{"formula": "rhombohedral AgInBi", "sg": "R3m", "xc": "r²SCAN", "volume of the unit cell (hexagonal axes) [Å³]": 228.6, "number of atoms in the cell": 9}
{"formula": "orthorhombic SrMgAgAl₂", "sg": "Imm2", "xc": "PBEsol", "volume of the conventional unit cell [Å³]": 228.2, "number of atoms in the cell": 10}
{"formula": "B1 lithium chloride", "xc": "revPBE+D3(BJ)", "conventional cell volume (Z = 4) [Å³]": 124.8}
{"formula": "TaRh", "sg": "Pmma", "xc": "HSE06", "conventional cell volume (4 atoms) [Å³]": 62.48}
{"formula": "Li2ZnGe", "sg": "F-43m", "xc": "r²SCAN", "cell volume V [Å³]": 226.6, "number of atoms in the cell": 16}
{"formula": "trigonal KCu₃Se₂", "sg": "P-3m1", "xc": "HSE06", "cell volume (Z = 1) [Å³]": 163.2}
{"formula": "hexagonal GeSi₇C₈", "sg": "P6₃mc", "xc": "HSE06", "unit cell volume [Å³]": 335.0, "number of formula units Z": 2}
{"formula": "monoclinic NiMo₃", "sg": "P2/m", "xc": "MACE-MPA-0 (machine-learned potential)", "cell volume (Z = 1) [Å³]": 58.16}
{"formula": "Cu₁₃CrGe₃S₁₆ colusite", "xc": "r²SCAN", "unit cell volume (66 atoms) [Å³]": 1159, "volume per atom [Å³]": 17.56}
{"formula": "H-type lanthanum disilicate", "sg": "P-1", "xc": "r²SCAN", "cell volume V (Z = 4) [Å³]": 595.8}
{"formula": "rhombohedral Li₂NbBiO₆", "sg": "R-3", "xc": "SevenNet-0 (machine-learned potential)", "cell volume V (hexagonal axes) [Å³]": 352.6, "number of atoms in the cell": 30, "volume per atom [Å³]": 11.75}
{"formula": "orthorhombic Sn₂SiGe₃", "sg": "Cmc2₁", "xc": "PBE", "volume of the conventional unit cell [Å³]": 645.8, "number of atoms in the cell": 24, "volume per atom [Å³]": 26.91}
{"formula": "orthorhombic Cs₂PbS₃", "sg": "Cmcm", "xc": "r2SCAN+rVV10", "volume of the conventional unit cell [Å³]": 834.0, "number of formula units Z": 4}
{"formula": "cubic Au₂NiAg", "sg": "F-43m", "xc": "r²SCAN", "volume of the unit cell [Å³]": 253.0, "number of formula units Z": 4, "volume per atom [Å³]": 15.81}
{"formula": "hexagonal La₃RhPt₂Sn₃", "sg": "P-62m", "xc": "r²SCAN", "unit-cell volume (Z = 1) [Å³]": 212.6}
{"formula": "malayaite (CaSnSiO₅)", "xc": "MS2", "volume of the conventional unit cell [Å³]": 394.6, "number of formula units Z": 4}
{"formula": "trigonal Mg₆Cd₂Ti₄O₇", "sg": "P-3m1", "xc": "r²SCAN", "conventional cell volume [Å³]": 223.2, "number of atoms in the cell": 19}
{"formula": "Ag2ZnSnS4", "sg": "I-4", "xc": "r²SCAN", "cell volume V (16 atoms) [Å³]": 367.7}
{"formula": "calcite-type strontium carbonate", "sg": "R-3c", "xc": "PBEsol", "cell volume (hexagonal axes, 30 atoms) [Å³]": 428.8}
{"formula": "monoclinic Ir₂WO₇", "sg": "Pc", "xc": "r2SCAN+rVV10", "unit cell volume [Å³]": 882.4, "number of formula units Z": 8}
{"formula": "In4Ga4N3As5", "sg": "P3m1", "xc": "PBE", "volume of the unit cell [Å³]": 346.8, "number of atoms in the cell": 16}
{"formula": "orthorhombic Fe₂PtCo", "sg": "Pmmm", "xc": "EAM (force field)", "unit cell volume (4 atoms) [Å³]": 47.75}
{"formula": "dolerophanite (copper oxysulfate)", "xc": "r2SCAN+D4", "unit cell volume [Å³]": 375.4, "number of formula units Z": 4, "volume per atom [Å³]": 11.73}
{"formula": "trigonal ZrMoSe₃Te", "sg": "P3m1", "xc": "rVV10", "cell volume V (Z = 1) [Å³]": 147.8}